DFT results

compound & symmetry & case & method & remark & result \\
\hline
copper(II) hexafluorotitanate & P-1, #2 & - & r2SCAN+U & - & energy above the convex hull 0.0 meV per atom; D$_{calc}$ 3.70 g/cc \\
Mg$_{2}$CoRh$_{5}$B$_{2}$ & P4/mbm, #127 & dilute Zr impurity & r2SCAN meta-GGA & it replaces Mg & E$_{sol}$ at the solubility limit 0.21 eV; change in volume on solute incorporation 4.1 Å³ per solute atom \\
C$_{12}$H$_{10}$ClF$_{3}$O$_{3}$ & P-1, #2 & - & HSE06 hybrid DFT & - & calculated E$_{g}$^dir 3.85 eV; calculated band gap in the presence of spin-orbit coupling 3.85 eV \\
ScCu$_{2}$O$_{4}$ & C2/c, #15 & Zr substituting for Sc (ZrSc), 1 in every 4 substituted & r2SCAN meta-GGA & doubtful: the cells may differ in a second way, such as a distortion that only some of them made, so their differences needn't come from the stated change & density of states within about 0.4 eV of the Fermi energy 0.235 states/eV per atom \\